r²SCAN predicts that HfCoAs<sub>2</sub> (space group P4/nmm) has a L* of 80, a CIELAB red-green coordinate a* of 1, a b* value of 2 and a chroma C* of 3.

r²SCAN+rVV10 gives MgHgZn<sub>2</sub>Te<sub>4</sub> (space group I-42m) a total magnetic moment per atom of 0.00 Bohr magnetons per atom.

r²SCAN gives K2Cu(CO3)2 (space group Fdd2) a C<sub>11</sub> of 62.6 GPa, a C<sub>12</sub> of 46.0 GPa, a C<sub>13</sub> of 16.6 GPa, a C<sub>22</sub> of 133 GPa, a C<sub>23</sub> of 37.6 GPa and a C<sub>33</sub> of 36.4 GPa.

r²SCAN gives Rb3PbZn2F9 (space group P-3m1) a Bader volume averaged over Rb sites of 24.3 Å3, a Bader volume averaged over Pb sites of 20.1 Å3, a Bader volume averaged over Zn sites of 8.6 Å3 and a Bader volume averaged over F sites of 14.7 Å3.

r²SCAN gives MgCoGa<sub>5</sub> (space group P4/mmm) a principal component of the electric field gradient at the magnesium site of 0.28 ×10²¹ V/m², a (V<sub>xx</sub> − V<sub>yy</sub>)/V<sub>zz</sub> at the Mg site of 0.00, a Mg quadrupolar coupling magnitude of 1.35 MHz, a frequency of the uppermost Mg NQR line of 0.404 MHz, a principal component of the electric field gradient at the cobalt site of 0.33 ×10²¹ V/m² and a (V<sub>xx</sub> − V<sub>yy</sub>)/V<sub>zz</sub> at the Co site of 0.00.

r²SCAN predicts that Nb4W3Mo (space group Pmmm) has a Nb 4d electron count per atom (filled states) of 4.2, an occupied Nb 4d band center relative to the Fermi level of -2.11 eV, a W 5d electron count per atom (filled states) of 4.9, an occupied W 5d band center relative to the Fermi level of -2.01 eV, a Mo 4d electron count per atom (filled states) of 5.3 and an occupied Mo 4d band center relative to the Fermi level of -1.95 eV.

MACE-MPA-0 (machine-learned potential) gives K<sub>3</sub>NbO<sub>4</sub> (space group I4/mmm) a min. optical phonon freq. at Γ (imag. as negative) of -470.8 cm⁻¹.

r²SCAN predicts that SrMg<sub>2</sub>P<sub>2</sub> (space group P-3m1) (for T = 300 K) has a lattice thermal conductivity κ<sub>L</sub> of an individual 100 nm crystallite along the a axis of 5.1 W/m-K, a grain-interior phonon thermal conductivity parallel to b at 100 nm grain size of 5.1 W/m-K and a κ<sub>L</sub> along c in a single 100 nm grain of 3.3 W/m-K.

r²SCAN+rVV10 with HSE06 band edges predicts that tin replacing antimony in Ca<sub>5</sub>Al<sub>2</sub>Sb<sub>6</sub> (space group Pbam) (4h site at (0.02, 0.4, 0.5)) has a ZPL (e⁻ capture at q = 0) of 0.35 eV, a lattice relaxation energy for electron capture by the 0 charge state of 0.14 eV, an avg. phonon energy (e⁻ capture at q = 0) of 24 meV, a Huang–Rhys factor (lower bound) for electron capture in the 0 charge state of 5.6, a classical barrier for electron capture by multiphonon emission at a center of charge 0 of 0.08 eV and a free-to-bound emission peak (radiative electron capture, initial q = 0) of 0.21 eV.

r²SCAN gives Mg8Ga3Ge2 (space group Cmmm) an imaginary part of the interband dielectric function at 3 eV of 25 and an imaginary part of the interband dielectric function at 5 eV of 3.8.

PET-OMat-S (machine-learned potential) gives CoPdNi<sub>4</sub> (space group P3m1) (uniaxial [11-20] strain of +2.4%) a min. optical phonon freq. at Γ (imag. as negative) of 63.79 cm⁻¹.

PBEsol gives the (100) surface of BeAs2 (space group P21/c) (8.4 Å film) a surface energy per unit area of 0.62 J m-2.

r²SCAN with spin–orbit coupling predicts that TiMnPtGa (space group F-43m) has a Pt orbital moment for magnetization along the c axis of 0.020 μB and an orbital contribution to the Pt magnetic moment with spins oriented along the a axis of -0.007 μB.

r²SCAN predicts that RbBrO3 (space group R3m) (remark: signs depend on the cell's orientation) has a second harmonic generation (SHG) coefficient d<sub>33</sub> of 1.98 pm/V, a second harmonic generation (SHG) coefficient d<sub>31</sub> of 1.52 pm/V and a second harmonic generation (SHG) coefficient d<sub>22</sub> of -0.68 pm/V.

r²SCAN+rVV10 gives I4/mmm TiAl3(001) on P4/nmm TmOI(001), fit 2 a minimum atom–atom distance between film and substrate of 3.31 Å and a dipole-induced potential shift at the interface of 0.850 eV.

r²SCAN predicts that Mo<sub>2</sub>Ni<sub>9</sub>Zn (space group P4/mmm) has a reflectivity for light of wavelength 450 nm of 66 %, a reflectivity for light of wavelength 550 nm of 67 %, a reflectivity for light of wavelength 633 nm of 67 % and a reflectivity for light of wavelength 650 nm of 67 %.